Calculated properties

- CdSrO2 (space group R-3m): a calculation of effective masses (r2SCAN on HSE06's structure, without spin-orbit coupling) average effective mass of holes 1.33 m_e, DOS effective mass of electrons mde 0.29 m_e, effective electron mass mn* in the direction of lowest mass 0.30 m_e, effective electron mass mn* in the direction of largest mass 0.31 m_e, energy separation to the next conduction band at the CBM 4.42 eV, m*_DOS,h 7.02 m_e